Simulation summary

r²SCAN run on BiO2 in I4/m finished: bismuth 6s occupation number per atom = 1.5, Bi 6s-band center vs. EF (occupied states) = -9.29 eV, bismuth 6p occupation number per atom = 1.2, Bi 6p-band center vs. EF (occupied states) = -4.85 eV, oxygen 2p occupation number per atom = 4.9, O 2p-band center vs. EF (occupied states) = -3.40 eV
r²SCAN run on Pd6Bi in R-3m finished: palladium 4d occupation number per atom = 9.3, Pd 4d-band center vs. EF (occupied states) = -2.46 eV, bismuth 6s occupation number per atom = 1.7, Bi 6s-band center vs. EF (occupied states) = -11.60 eV, bismuth 6p occupation number per atom = 3.0, Bi 6p-band center vs. EF (occupied states) = -4.47 eV
r²SCAN run on Y11Mg9Pt4 in Cmmm finished: yttrium 4d occupation number per atom = 2.4, Y 4d-band center vs. EF (occupied states) = -1.60 eV, platinum 5d occupation number per atom = 9.0, Pt 5d-band center vs. EF (occupied states) = -3.60 eV
r²SCAN run on BaMgGa4 in P6/mmm finished: barium 5p occupation number per atom = 5.9, Ba 5p-band center vs. EF (occupied states) = -13.73 eV, gallium 4s occupation number per atom = 1.2, Ga 4s-band center vs. EF (occupied states) = -6.18 eV, gallium 4p occupation number per atom = 2.5, Ga 4p-band center vs. EF (occupied states) = -3.09 eV